Computed values

* BaMn₂P₂ (space group I4/mmm, #139): B3LYP isotropic shear modulus 26.0 GPa, isotropic Young's modulus 66.1 GPa, isotropic Poisson's ratio 0.271, elastic constant C11 116 GPa, elastic constant C12 9.5 GPa, elastic constant C13 24.6 GPa
* ZrTiSi (space group I4/mmm): DFT (LDA) formation energy -0.84 eV/atom
* Cu₂AlBS₄ (space group I4̄, #82), Si_B: r²SCAN with HSE06 band edges zero phonon line (hole capture at charge -1) 2.13 eV, relaxation energy (hole capture at charge -1) 0.72 eV, mean phonon energy (hole capture at charge -1) 23 meV, lower bound on the Huang Rhys factor (hole capture at charge -1) 31.3, classical barrier to nonradiative capture (hole capture at charge -1) 0.69 eV, emission peak if radiative (hole capture at charge -1) 1.41 eV
* CaMg₂Au₂In₂ (space group R3̄m, #166): DFT (r2SCAN) formation energy -0.53 eV/atom
* Sc2AsS (space group R-3m): DFT (r2SCAN) elongation of the equilibrium shape 1, flatness of the equilibrium shape 1, share of the equilibrium shape on its main form of face 100 %, mean surface energy of the equilibrium shape 0.66 J/m², formation energy of a 5 nm particle -1.754 eV per atom, sphericity of the equilibrium shape 0.81
* La(SeO₄)Cl (space group C2/m, #12): DFT (r2SCAN) volume 18.2 Å³/atom
* NaLaCdCl₆ (space group P3̄1c, #163): r²SCAN with spin–orbit coupling valence spin splitting 0.00 meV, valence spin splitting coefficient α 0.00 eV Å, conduction spin splitting 0.00 meV, conduction spin splitting coefficient α 0.00 eV Å
* La₂InS₄Cl (space group C2/m, #12): mBEEF mean electron effective mass 0.30 m_e
* ZnGa2SeS3 (space group P1): DFT (r2SCAN) vibrational free energy (50 K) 39 meV/atom, vibrational free energy (100 K) 35 meV/atom, vibrational free energy (200 K) 19 meV/atom, vibrational free energy (298 K) -7 meV/atom, vibrational free energy (600 K) -129 meV/atom, vibrational free energy (1000 K) -349 meV/atom
* BiMnSbO₆ (space group P3̄1c, #163): r²SCAN+U nearest neighbours (Mn–O) 1.91 Å, nearest neighbours (Sb–O) 1.98 Å, nearest neighbours (Bi–O) 2.38 Å
* Nb₃TiC₂N₂ (space group Pmm2, #25): PET-OMat-S (machine-learned potential) lowest optical phonon at the zone centre (negative if imaginary) 107.5 cm⁻¹
* Mg₃Zn₂In₂ (space group C2/m, #12): DFT (r2SCAN) interband ε2 (0.5 eV) 108, interband ε2 (0.75 eV) 67, interband ε2 (1 eV) 51, interband ε2 (1.25 eV) 30, interband ε2 (1.5 eV) 23, interband ε2 (2 eV) 27
* HfZrMo₄O₁₆ (space group C2/m, #12), +3% uniaxial strain along [100], other dimensions held: hybrid DFT (HSE06) calculated band gap 4.37 eV
* ZrCu4Al (space group P6/mmm): DFT (r2SCAN) interband ε2 (0.5 eV) 78, interband ε2 (0.75 eV) 33, interband ε2 (1 eV) 30, interband ε2 (1.25 eV) 36, interband ε2 (1.5 eV) 21, interband ε2 (2 eV) 10
* Gd₅Mo₂O₁₂ (space group P1, #1): r²SCAN+U bulk over shear modulus 2.40, longitudinal sound speed 5.66 km/s, transverse sound speed 2.93 km/s, mean sound speed 3.27 km/s, Debye temperature 407 K, minimum lattice thermal conductivity 1.1 W/(m K)
* PdPtAuIn (space group Pmmm, #47): PBEsol with spin–orbit coupling plasma energy 3.5 eV, root mean square Fermi speed 0.68 ×10⁶ m/s, states of both spins at Fermi level 0.17 per eV per atom, electron phonon coupling lambda 0.12, transport electron phonon coupling 0.13, phonon energy below which half of the transport coupling lies 11 meV